Formula; Symmetry; Theory; Result
RhZrMg2; P4mm; r2SCAN; "electric field gradient Vzz at Zr 1.94 ×10²¹ V/m²; EFG asymmetry (Zr) 0.00; magnitude of CQ(Zr) 8.26 MHz; highest nuclear quadrupole resonance frequency of zirconium 2.48 MHz; electric field gradient Vzz at Rh -5.18 ×10²¹ V/m²; EFG asymmetry (Rh) 0.00"
Mg3RuRh2Ga3; P-62m; r2SCAN; "electric field gradient Vzz at Mg -0.87 ×10²¹ V/m²; EFG asymmetry (Mg) 0.32; magnitude of CQ(Mg) 4.20 MHz; highest nuclear quadrupole resonance frequency of magnesium 1.24 MHz; electric field gradient Vzz at Ru -5.35 ×10²¹ V/m²; EFG asymmetry (Ru) 0.00"
PdLa2Si3; P6/mmm; r2SCAN; "electric field gradient Vzz at Pd 11.9 ×10²¹ V/m²; EFG asymmetry (Pd) 0.00; magnitude of CQ(Pd) 190 MHz; highest nuclear quadrupole resonance frequency of palladium 57.0 MHz; electric field gradient Vzz at Si 2.05 ×10²¹ V/m²; EFG asymmetry (Si) 0.11"
C14H14CuN4O6; P-1; r2SCAN+rVV10; "electric field gradient Vzz at Cu -18.1 ×10²¹ V/m²; EFG asymmetry (Cu) 0.48; magnitude of CQ(Cu) 96.5 MHz; highest nuclear quadrupole resonance frequency of copper 50.0 MHz"
TiNiIrZn; I-4m2; r2SCAN; "electric field gradient Vzz at Zn -0.48 ×10²¹ V/m²; EFG asymmetry (Zn) 0.00; magnitude of CQ(Zn) 1.42 MHz; highest nuclear quadrupole resonance frequency of zinc 0.427 MHz"
K3HoBi2Se6; C2/m; r2SCAN+rVV10; "electric field gradient Vzz at Bi -2.28 ×10²¹ V/m²; EFG asymmetry (Bi) 0.01; magnitude of CQ(Bi) 23.3 MHz; highest nuclear quadrupole resonance frequency of bismuth 3.88 MHz"
FeNbTa; I4mm; r2SCAN; "electric field gradient Vzz at Ta 3.83 ×10²¹ V/m²; EFG asymmetry (Ta) 0.00; magnitude of CQ(Ta) 294 MHz; highest nuclear quadrupole resonance frequency of tantalum 63.0 MHz; electric field gradient Vzz at Nb 0.79 ×10²¹ V/m²; EFG asymmetry (Nb) 0.00"
VInKCl6; P-31c; r2SCAN+U+rVV10; "electric field gradient Vzz at Cl -9.52 ×10²¹ V/m²; EFG asymmetry (Cl) 0.94; magnitude of CQ(Cl) 18.8 MHz; highest nuclear quadrupole resonance frequency of chlorine 10.7 MHz"
Cs2SiTeS2; C2/m; r2SCAN+rVV10; "electric field gradient Vzz at Si -3.08 ×10²¹ V/m²; EFG asymmetry (Si) 0.72; electric field gradient Vzz at Te 49.8 ×10²¹ V/m²; EFG asymmetry (Te) 0.13"
Y3CrAl3Sn2; P-62m; r2SCAN; "electric field gradient Vzz at Al -2.43 ×10²¹ V/m²; EFG asymmetry (Al) 0.05; magnitude of CQ(Al) 8.60 MHz; highest nuclear quadrupole resonance frequency of aluminum 2.58 MHz; electric field gradient Vzz at Sn -12.7 ×10²¹ V/m²; EFG asymmetry (Sn) 0.00"
Ti2SbN; P63/mmc; r2SCAN; "electric field gradient Vzz at Ti 1.48 ×10²¹ V/m²; EFG asymmetry (Ti) 0.00; magnitude of CQ(Ti) 8.86 MHz; highest nuclear quadrupole resonance frequency of titanium 1.90 MHz; electric field gradient Vzz at Sb -21.8 ×10²¹ V/m²; EFG asymmetry (Sb) 0.00"
SnMg3SrN4; I41/a; r2SCAN; "electric field gradient Vzz at Sr 2.29 ×10²¹ V/m²; EFG asymmetry (Sr) 0.28; magnitude of CQ(Sr) 16.9 MHz; highest nuclear quadrupole resonance frequency of strontium 2.80 MHz; electric field gradient Vzz at Sn 9.52 ×10²¹ V/m²; EFG asymmetry (Sn) 0.57"
Al8Ni4Ca; I4/mmm; r2SCAN; "electric field gradient Vzz at Ca 0.74 ×10²¹ V/m²; EFG asymmetry (Ca) 0.00; magnitude of CQ(Ca) 0.731 MHz; highest nuclear quadrupole resonance frequency of calcium 0.157 MHz; electric field gradient Vzz at Ni -2.65 ×10²¹ V/m²; EFG asymmetry (Ni) 0.47"
MnSrS2; Cmcm; r2SCAN; "electric field gradient Vzz at Sr 3.41 ×10²¹ V/m²; EFG asymmetry (Sr) 0.57; magnitude of CQ(Sr) 25.1 MHz; highest nuclear quadrupole resonance frequency of strontium 4.08 MHz; electric field gradient Vzz at Mn 2.22 ×10²¹ V/m²; EFG asymmetry (Mn) 0.24"
PdAgSn2; P-3m1; r2SCAN; "electric field gradient Vzz at Pd -4.18 ×10²¹ V/m²; EFG asymmetry (Pd) 0.00; magnitude of CQ(Pd) 66.8 MHz; highest nuclear quadrupole resonance frequency of palladium 20.0 MHz; electric field gradient Vzz at Ag -8.77 ×10²¹ V/m²; EFG asymmetry (Ag) 0.00"
Mg2TiRh4Sn; P4/mmm; r2SCAN; "electric field gradient Vzz at Ti 0.45 ×10²¹ V/m²; EFG asymmetry (Ti) 0.00; magnitude of CQ(Ti) 2.67 MHz; highest nuclear quadrupole resonance frequency of titanium 0.573 MHz; electric field gradient Vzz at Rh 2.68 ×10²¹ V/m²; EFG asymmetry (Rh) 0.96"
SnPd2LaSb; P4/nmm; r2SCAN; "electric field gradient Vzz at Sb -18.9 ×10²¹ V/m²; EFG asymmetry (Sb) 0.00; magnitude of CQ(Sb) 248 MHz; highest nuclear quadrupole resonance frequency of antimony 74.3 MHz"
RbCsGeOSeS; C2/m; r2SCAN+rVV10; "electric field gradient Vzz at S 16.0 ×10²¹ V/m²; EFG asymmetry (S) 0.10; magnitude of CQ(S) 26.8 MHz; highest nuclear quadrupole resonance frequency of sulfur 13.4 MHz"
AgPd3Ti8; P4/mmm; r2SCAN; "electric field gradient Vzz at Ag -7.29 ×10²¹ V/m²; EFG asymmetry (Ag) 0.00"
Mg4In5Al; P4/mmm; r2SCAN; "electric field gradient Vzz at Al -0.29 ×10²¹ V/m²; EFG asymmetry (Al) 0.00; magnitude of CQ(Al) 1.04 MHz; highest nuclear quadrupole resonance frequency of aluminum 0.313 MHz"
Pd2Ag6Au; P42/mnm; r2SCAN; "electric field gradient Vzz at Pd 1.17 ×10²¹ V/m²; magnitude of CQ(Pd) 18.6 MHz; highest nuclear quadrupole resonance frequency of palladium 5.57 MHz"
SnIn4Zn3Sr2; P-4m2; r2SCAN; "electric field gradient Vzz at Sr 2.07 ×10²¹ V/m²; EFG asymmetry (Sr) 0.73; magnitude of CQ(Sr) 15.3 MHz; highest nuclear quadrupole resonance frequency of strontium 2.43 MHz; electric field gradient Vzz at Sn -9.03 ×10²¹ V/m²; EFG asymmetry (Sn) 0.00"
Dy4CoCd; F-43m; r2SCAN; "electric field gradient Vzz at Co 5.92 ×10²¹ V/m²; EFG asymmetry (Co) 0.00; magnitude of CQ(Co) 60.1 MHz; highest nuclear quadrupole resonance frequency of cobalt 12.9 MHz; electric field gradient Vzz at Cd 0.57 ×10²¹ V/m²; EFG asymmetry (Cd) 0.00"
In3Pt2MgSr2; Cm; r2SCAN; "electric field gradient Vzz at Mg 1.80 ×10²¹ V/m²; EFG asymmetry (Mg) 0.26; magnitude of CQ(Mg) 8.67 MHz; highest nuclear quadrupole resonance frequency of magnesium 2.57 MHz"
Nb6TaGe; R-3m; r2SCAN; "electric field gradient Vzz at Ta -1.98 ×10²¹ V/m²; EFG asymmetry (Ta) 0.00; magnitude of CQ(Ta) 152 MHz; highest nuclear quadrupole resonance frequency of tantalum 32.5 MHz; electric field gradient Vzz at Ge -1.96 ×10²¹ V/m²; EFG asymmetry (Ge) 0.00"
Ag3Pd2Y2; C2/m; r2SCAN; "electric field gradient Vzz at Y 3.95 ×10²¹ V/m²; EFG asymmetry (Y) 0.28; electric field gradient Vzz at Pd 12.7 ×10²¹ V/m²; EFG asymmetry (Pd) 0.77; magnitude of CQ(Pd) 203 MHz; highest nuclear quadrupole resonance frequency of palladium 55.6 MHz"
Rb4PoS; R-3m; r2SCAN+rVV10; "electric field gradient Vzz at Po 12.7 ×10²¹ V/m²; EFG asymmetry (Po) 0.00; electric field gradient Vzz at S -1.84 ×10²¹ V/m²; EFG asymmetry (S) 0.00; magnitude of CQ(S) 3.09 MHz; highest nuclear quadrupole resonance frequency of sulfur 1.54 MHz"
NiCoP; Pnma; r2SCAN; "electric field gradient Vzz at Co -2.02 ×10²¹ V/m²; EFG asymmetry (Co) 0.01; magnitude of CQ(Co) 20.5 MHz; highest nuclear quadrupole resonance frequency of cobalt 4.39 MHz; electric field gradient Vzz at Ni 1.18 ×10²¹ V/m²; EFG asymmetry (Ni) 0.73"
CaY2Sn2; P4/mbm; r2SCAN; "electric field gradient Vzz at Y 2.28 ×10²¹ V/m²; EFG asymmetry (Y) 0.26; electric field gradient Vzz at Ca 0.45 ×10²¹ V/m²; EFG asymmetry (Ca) 0.00; magnitude of CQ(Ca) 0.449 MHz; highest nuclear quadrupole resonance frequency of calcium 0.096 MHz"
Ba2AuZn; P4/mmm; r2SCAN; "electric field gradient Vzz at Ba 0.64 ×10²¹ V/m²; EFG asymmetry (Ba) 0.00; magnitude of CQ(Ba) 3.64 MHz; highest nuclear quadrupole resonance frequency of barium 1.82 MHz; electric field gradient Vzz at Zn 1.72 ×10²¹ V/m²; EFG asymmetry (Zn) 0.00"
Ga2CaSb2; R-3m; r2SCAN+rVV10; "electric field gradient Vzz at Ca 0.61 ×10²¹ V/m²; EFG asymmetry (Ca) 0.00; magnitude of CQ(Ca) 0.599 MHz; highest nuclear quadrupole resonance frequency of calcium 0.128 MHz; electric field gradient Vzz at Ga -5.50 ×10²¹ V/m²; EFG asymmetry (Ga) 0.00"
SnCu4Mn; F-43m; r2SCAN; "electric field gradient Vzz at Mn -0.18 ×10²¹ V/m²; EFG asymmetry (Mn) 0.00; magnitude of CQ(Mn) 1.47 MHz; highest nuclear quadrupole resonance frequency of manganese 0.442 MHz; electric field gradient Vzz at Cu -6.59 ×10²¹ V/m²; EFG asymmetry (Cu) 0.00"